Calculated properties

1. Cu2ZnGeO4 (space group C2/m, No. 12): r2SCAN unit cell volume (16 atoms) 177.4 Å³